Computed values

4H-SiC (P6₃mc), W dopant on a C site (W_{C}), 2b site (1/3, 2/3, 0.44); DD-RSH-CAM (remark: further charges may be stable); emission FWHM at room temperature for hole capture in charge state 0: 0.35 eV